Simulation summary

compound & symmetry & system & method & remark & result \\
\hline
BiHf2InNi2 & I-42d & - & r²SCAN & - & static dielectric constant 25.9 \\
MgTaN2 & R-3m & - & HSE & doubtful: it includes the strain energy of another functional's geometry & ΔHf -1.13 eV atom⁻¹ \\
TbZn(110) [Pm-3m]/La2Zr2O7(110) [Fd-3m] interface & - & - & r²SCAN+rVV10 & - & minimum interfacial distance 2.13 Å; interface dipole Δ 1.38 eV \\
Mg3AsN & P4/mbm & - & r²SCAN & - & incompressibility 94 GPa \\
CrV2CN2 & I4/mmm & - & HSE & not the ground state; doubtful & largest local magnetic moment (spin contribution) 2.558 μ_B \\
AlCdCuHgSe4 & I-4 & - & SCAN & - & V/N 24.9 A^3/atom \\
β-boron trioxide & - & temp. 300 K & r²SCAN & - & intragranular κ_lat along the a axis (grain size 100 nm) 52 W/(m K); single-grain lattice thermal conductivity κl (b axis, 100 nm grain) 40 W/(m K); phonon thermal conductivity in the c direction inside one 100 nm grain 44 W/(m K) \\
Ni2VSe4 & P-42m & - & r²SCAN+rVV10 & - & EFG Vzz (Ni) 4.17 ×10²¹ V/m²; asymmetry parameter of the electric field gradient at Ni 0.02; size of the Ni NMR quadrupolar coupling CQ 16.3 MHz; Ni NQR frequency ν_NQR (highest line) 8.16 MHz; EFG Vzz (V) 1.30 ×10²¹ V/m²; asymmetry parameter of the electric field gradient at V 0.00 \\
ZnTe(110) [F-43m]/Ba2CaWO6(112) [I4/m] & - & - & r²SCAN+rVV10 with HSE06 band edges & - & VBO (ZnTe relative to Ba2CaWO6) 2.63 eV; CBO (ZnTe relative to Ba2CaWO6) 0.414 eV \\
CrIr5Mn2 & Pbam & - & r²SCAN + SOC & - & spin magnetisation 0.23 T \\
Cd2S3Se2Zn3(11-20) slab & R3m & thickness t = 4.0 Å & GGA-PBEsol & - & γ_surf 0.31 J/m2 \\
Ba3O9UZr2 & P-3m1 & - & r²SCAN+U & has imaginary modes & lowest phonon frequency ω_min (imaginary shown as negative) -108 cm-1; maximum phonon frequency 785 cm-1; highest longitudinal-optic mode frequency at the Brillouin zone centre 766 cm-1 \\
Ge2K3PaTe6 & C2/m & - & r²SCAN+rVV10 & - & normalized first moment of the occupied Ge 4s projected density of states about the VBM -6.53 eV; 4p orbital population per Ge atom (occupied states) 2.0; 5s orbital population per Te atom (occupied states) 1.7; normalized first moment of the occupied Te 5s projected density of states about the VBM -10.27 eV; 5p orbital population per Te atom (occupied states) 4.5; normalized first moment of the occupied Te 5p projected density of states about the VBM -1.67 eV \\
Cu6Ga6Ti(1 0 1) slab & Immm & - & r²SCAN & on the TiCu2Ga2 side of (101), with the saddle 0.14 eV below the gas & activation barrier Ea for dissociative adsorption of NH3(g) calculated with the r2SCAN functional 0.00 eV \\
Ga2MgSe3Te & P1 & - & r²SCAN+rVV10 & - & shear elastic modulus 20.0 GPa; elastic modulus 51.1 GPa; negative ratio of transverse to axial strain 0.28; mass per unit volume 4.67 g/cm^3; inverse volume compressibility 37.6 GPa; universal anisotropy 1.4 \\
Ag3CsHo2Te5 & Cmcm & - & r²SCAN+rVV10 & - & stiffness coefficient c44 20.4 GPa; stiffness coefficient c55 18.6 GPa; stiffness coefficient c66 18.3 GPa \\
Al4Co & R-3m & - & HSE & doubtful: the run may have ended in a false, metastable or unconverged electronic or spin state & lowest zone-center optical phonon frequency (negative if imaginary) 96.12 cm-1 \\
BrClCo2Te2 & Pmm2 & - & r²SCAN+rVV10 & - & free-carrier plasma frequency 0.58 eV; rms band velocity at the Fermi level 1.63 ×10⁵ m/s; ρ0 × λ 257 ×10⁻¹⁶ Ω m²; minimum plasma frequency 0.28 eV; Drude plasma energy (maximum over directions) 0.86 eV; ρλ product along the best axis 133 ×10⁻¹⁶ Ω m² \\
AgKTe & P-62m & - & SevenNet-l3i5 (machine-learned potential) & - & incompressibility 30 GPa \\
Cl7Cs3Mg2 & I4/mmm & temp. 300 K & r²SCAN+rVV10 & - & phonon thermal conductivity (κph) 1.2 W/(m K); κL (isotopically pure) 1.2 W/(m K); polycrystalline lattice thermal conductivity (100 nm grain size) 1.0 W/(m K); phonon thermal diffusivity Dph 0.86 mm²/s; isochoric heat capacity per unit volume 1.39 MJ/(m³ K); Cv-weighted anharmonic phonon linewidth as % of frequency 4.9 \\
HfN12Y10 & I4mm & - & r²SCAN & - & Wulff shape elongation 1; flatness of the equilibrium crystal shape 1.02; percentage of total facet area from the dominant form in the equilibrium morphology 66 %; ⟨γ⟩_Wulff 1.04 J/m2; formation energy at a particle size of 5 nm -1.691 eV atom⁻¹; Wadell sphericity of the Wulff polyhedron 0.81 \\
CoErGa & Pnma & - & r²SCAN & - & maximum atomic-sphere spin moment excluding 4f moments 1.38 μ_B; splitting between spin-up and spin-down bands averaged over the top 1 eV of filled states 0.043 eV; mean spin splitting ⟨ΔEs⟩ of the empty bands (lowest 1 eV) 0.062 eV; highest degree of spin polarisation of an electric current 15 %; energy by which the best altermagnetic configuration is favored over the best non-altermagnetic one 19 meV per magnetic atom \\
CoGa2Rh3 & P-3m1 & - & LDA & doubtful: it includes the strain energy of another functional's geometry & ΔHf -0.41 eV atom⁻¹ \\
wollastonite-type calcium metagermanate & - & +1.6% biaxial strain parallel to (001) & GGA-PBEsol & - & strain-induced change in total energy 3.339 meV/atom; ⟨σ∥⟩ (tension positive) 2.518 GPa \\